crystal; method; remark; computed band gap including tail states [eV]
silicon lanthanum oxide glass (Si0.81La0.19O1.905); DFT-HSE06; a learned potential made the glass; 5.842
SiAlSrON glass (21.6 at.% Si, 9.9 at.% Al, 6.5 at.% Sr, 57.1 at.% O and 5 at.% N); DFT-HSE06; a learned potential made the glass; 5.10
aluminum yttrium silicon tantalum oxide glass (Y/(Al+Y+Si+Ta) = 0.36, Si/(Al+Y+Si+Ta) = 0.14, Ta/(Al+Y+Si+Ta) = 0.08); DFT-HSE06; a learned potential made the glass; 5.304
aluminum silicon scandium oxide glass (Si/(Al+Si+Sc) = 0.25, Sc/(Al+Si+Sc) = 0.18); DFT-HSE06; a learned potential made the glass; 5.788
amorphous Si86Ti8Al6 oxynitride with 12% N; DFT-HSE06; a learned potential made the glass; 3.791